* AlAs (aluminum arsenide): r²SCAN unit-cell volume 182.9 Å³, number of formula units Z 4
* F2Mg3O3Zn [P3m1]: r2SCAN+rVV10 unit-cell volume (Z = 1) 90.54 Å³
* trigonal platinum dibismuthide [P31m]: PBE unit-cell volume 243.9 Å³, number of atoms in the cell 9
* CoPtI6 [C2]: r2SCAN+U+rVV10 unit-cell volume (16 atoms) 545.9 Å³
* ScTe3Y [P21/m]: r²SCAN unit-cell volume (Z = 2) 333.2 Å³, volume per atom 33.32 Å³
* BTaO4 [I41/amd]: SevenNet-0 (machine-learned potential) unit-cell volume (24 atoms) 218.0 Å³
* HfTeF2 [R3m]: HSE06 unit-cell volume (hexagonal axes, 12 atoms) 195.4 Å³, volume per atom 16.29 Å³
* IrSiTa [F-43m]: BEEF-vdW unit-cell volume (Z = 4) 210.8 Å³
* CuPbRh2 [Fm-3m]: r²SCAN unit-cell volume 245.8 Å³, number of formula units Z 4
* SnC2O6 [C2]: SevenNet-0 (machine-learned potential) unit-cell volume (Z = 2) 187.5 Å³
* ZrAuCu [P-6m2]: MACE-MPA-0 (machine-learned potential) unit-cell volume (Z = 1) 52.11 Å³
* AsLi2MgO8PPb [P3]: PBE unit-cell volume 166.4 Å³, number of atoms in the cell 14, volume per atom 11.89 Å³
* As2CuGa3Te2 [P-4m2]: r2SCANh unit-cell volume 198.6 Å³, number of formula units Z 1
* AuBr6InRb2 [Fm-3m]: WC unit-cell volume (Z = 4) 1295 Å³
* B4CoFe3 [Pm]: PET-OMat-S (machine-learned potential) unit-cell volume (Z = 1) 63.27 Å³, volume per atom 7.908 Å³
* GeLi2Zn [F-43m]: r2SCANh unit-cell volume 225.8 Å³, number of formula units Z 4
* LiGaO2 [P63/mmc]: LDA unit-cell volume (8 atoms) 84.03 Å³
* IrNiTi [P63/mmc]: r²SCAN unit-cell volume 79.02 Å³, number of formula units Z 2
* CLi5N3 [P-6m2]: r²SCAN unit-cell volume 87.21 Å³, number of atoms in the cell 9
* Ba2Hf3O9Sr [P4/mmm]: rSCAN unit-cell volume 212.8 Å³, number of formula units Z 1, volume per atom 14.18 Å³
* GaMn2Sn [I4mm]: r²SCAN unit-cell volume (Z = 2) 143.3 Å³
* NaSTeY [Cmmm]: r²SCAN unit-cell volume (Z = 4) 423.6 Å³
* AgCdClS [P4/mmm]: r2SCANh unit-cell volume (4 atoms) 82.32 Å³
* AlAuEu [Pnma]: r²SCAN unit-cell volume (Z = 4) 268.1 Å³